Simulation summary

## Ta36InSi17C18 in P-6m2
r2SCAN results
conventional cell volume: 994.3 Å³
number of atoms in the cell: 72

## K3In2Br5 in I4/mmm
HSE06 results
conventional cell volume (20 atoms): 743.9 Å³

## BaAlCl5 in C2/c
r2SCAN+rVV10 results
conventional cell volume: 977.8 Å³
number of atoms in the cell: 28
volume per atom: 34.92 Å³

## NaTlSi2O4(OH)4 in P1
r2SCAN+rVV10 results
conventional cell volume: 148.5 Å³
number of formula units Z: 1

## MgSc2CSb in P4/mmm
r2SCAN results
conventional cell volume (5 atoms): 90.10 Å³

## PmP2O6Br in P43212
r2SCAN results
conventional cell volume: 718.0 Å³
number of formula units Z: 4

## ZrRuS in F-43m
AM05 results
conventional cell volume (Z = 4): 204.1 Å³
volume per atom: 17.01 Å³

## MgAu2F8 in I422
LDA results
conventional cell volume (22 atoms): 276.6 Å³

## L10 MnPd
rSCAN results
conventional cell volume: 29.69 Å³
number of atoms in the cell: 2
volume per atom: 14.84 Å³

## KAuS in Pnma
r2SCAN+rVV10 results
conventional cell volume (12 atoms): 352.2 Å³

## Ca4GeN4 in P21/c
r2SCAN results
conventional cell volume: 553.7 Å³
number of atoms in the cell: 36

## NaClF2 in P63/mmc
r2SCAN results
conventional cell volume (Z = 2): 134.1 Å³

## HfTa2V3C3 in P3m1
PET-OMat-S (machine-learned potential) results
conventional cell volume: 115.2 Å³
number of formula units Z: 1

## Mg9Te2Se5S2 in Pmn21
r2SCAN results
conventional cell volume: 968.4 Å³
number of formula units Z: 2

## Sc2HfC2 in Immm
rev-vdW-DF2 results
conventional cell volume (10 atoms): 150.7 Å³

## PaSeCl2 in P21/m
r2SCAN+rVV10 results
conventional cell volume (Z = 2): 244.6 Å³

## IrNi3 in Pm-3m
AM05 results
conventional cell volume (Z = 1): 45.07 Å³
volume per atom: 11.27 Å³

## Li8SnO6 in P63cm
r2SCAN results
conventional cell volume (30 atoms): 294.7 Å³

## ordered Hf0.25Zr0.75Br2 in R3m
SevenNet-0+D3(BJ) (machine-learned potential) results
conventional cell volume (hexagonal axes): 920.5 Å³
number of atoms in the cell: 36

## In6P3As2Sb in Pmm2
r2SCAN+D3(BJ) results
conventional cell volume: 332.5 Å³
number of formula units Z: 1

## AuLiGa2 in Fm-3m
PBE results
conventional cell volume (Z = 4): 264.7 Å³

## Fe5Pb in Cmmm
PBEsol results
conventional cell volume: 156.5 Å³
number of atoms in the cell: 12

## LaAuZn2 in R3m
MACE-MPA-0 (machine-learned potential) results
conventional cell volume (hexagonal axes, Z = 3): 265.8 Å³

## Zr3Cu3Sb4 in I-43d
r2SCAN results
conventional cell volume: 792.4 Å³
number of formula units Z: 4
volume per atom: 19.81 Å³

## ZnTiO3 in Cmc21
r2SCAN+rVV10 results
conventional cell volume (20 atoms): 208.8 Å³

## Rb2PbZnF6 in Fm-3m
r2SCAN results
conventional cell volume: 697.7 Å³
number of atoms in the cell: 40

## SiGe in Pmna
Tersoff (force field) results
conventional cell volume: 170.2 Å³
number of formula units Z: 4
volume per atom: 21.27 Å³

## MgZnRh2N2 in P4/mmm
WC results
conventional cell volume: 71.60 Å³
number of formula units Z: 1

## In5AlSb6 in Cm
MACE-MPA-0 (machine-learned potential) results
conventional cell volume (Z = 2): 838.8 Å³

## KAgAl2S4 in I-42m
PBEsol results
conventional cell volume: 367.7 Å³
number of formula units Z: 2

## Ir6Zn3Zr2Al in Immm
r2SCAN results
conventional cell volume (24 atoms): 357.4 Å³

## ZrCo2Ag in P4/mmm
r2SCAN results
conventional cell volume: 57.60 Å³
number of formula units Z: 1